Computed values

Q: What does DFT (r2SCAN) give for orthorhombic MnFe5Co6 intermetallic [Immm]?
A: The largest atomic moment is 3.39 μB, the magnetisation is 2.42 T, the size of the spin polarisation at Fermi level is 45 % and the lead of parallel spins over the best other order is 127 meV per magnetic atom.